Computed values

single-layer PbI2/W(111) interface
functional: r2SCAN+rVV10
contact work function: 4.29 eV